hybrid DFT (HSE06) gives Ag<sub>2</sub>Mg<sub>5</sub>Cd<sub>3</sub>I<sub>18</sub> (P321) a calculated E<sub>g</sub>^dir of 3.45 eV.
hybrid DFT (HSE06) gives LaMgFeSnO<sub>6</sub> (Pc) a calculated E<sub>g</sub>^dir of 3.78 eV and a calculated band gap in the presence of spin-orbit coupling of 3.75 eV.
hybrid DFT (HSE06) predicts that SnSi2Se4S2 (Ibam) has a calculated E<sub>g</sub>^dir of 3.00 eV and a calculated band gap in the presence of spin-orbit coupling of 2.73 eV.
hybrid DFT (HSE06) gives Rb<sub>2</sub>KNpO<sub>4</sub> (C2/m) a calculated E<sub>g</sub>^dir of 3.43 eV.
hybrid DFT (HSE06) gives Fr2(NO2)(NO3) (Ima2) a calculated E<sub>g</sub>^dir of 4.29 eV, a calculated band gap in the presence of spin-orbit coupling of 4.24 eV and a calculated lowest direct bandgap including spin-orbit interaction of 4.29 eV.
hybrid DFT (HSE06) predicts that C<sub>7</sub>H<sub>2</sub>BrF<sub>4</sub>NO (P-1) has a calculated E<sub>g</sub>^dir of 3.81 eV and a calculated band gap in the presence of spin-orbit coupling of 3.69 eV.
DFT (r2SCAN) predicts that RbTlUO<sub>4</sub> (I4mm) has a calculated E<sub>g</sub>^dir of 2.20 eV and a calculated band gap in the presence of spin-orbit coupling of 1.60 eV.
hybrid DFT (HSE06) gives Li<sub>2</sub>AtBr (P3m1) a calculated E<sub>g</sub>^dir of 4.10 eV, a calculated band gap in the presence of spin-orbit coupling of 3.11 eV and a calculated lowest direct bandgap including spin-orbit interaction of 3.11 eV.
hybrid DFT (HSE06) predicts that Rb<sub>2</sub>PdF<sub>6</sub> (P6<sub>3</sub>mc) has a calculated E<sub>g</sub>^dir of 4.67 eV and a calculated band gap in the presence of spin-orbit coupling of 4.59 eV.
DFT (r2SCAN) predicts that CsSiB3O7 (Pna21) has a calculated E<sub>g</sub>^dir of 6.22 eV.
hybrid DFT (HSE06) predicts that NiSeO<sub>2</sub> (C2) has a calculated E<sub>g</sub>^dir of 2.42 eV.
hybrid DFT (HSE06) predicts that TlVO<sub>2</sub>(TeO<sub>3</sub>) (Pna2<sub>1</sub>) has a calculated E<sub>g</sub>^dir of 3.57 eV, a calculated band gap in the presence of spin-orbit coupling of 3.51 eV and a calculated lowest direct bandgap including spin-orbit interaction of 3.54 eV.
LC-ωPBE gives La<sub>2</sub>ZrS<sub>5</sub> (Pnma) (using the r²SCAN-relaxed structure) a calculated E<sub>g</sub>^dir of 6.52 eV.
r2SCAN+rVV10 predicts that Cu<sub>2</sub>Au<sub>2</sub>TiS<sub>4</sub> (P4<sub>2</sub>/mcm) has a calculated E<sub>g</sub>^dir of 1.37 eV.
hybrid DFT (HSE06) gives Ba<sub>2</sub>InSe<sub>4</sub> (P-1) a calculated E<sub>g</sub>^dir of 1.99 eV and a calculated band gap in the presence of spin-orbit coupling of 1.96 eV.
hybrid DFT (HSE06) gives RbH<sub>2</sub>SeI (Pmma) a calculated E<sub>g</sub>^dir of 4.56 eV.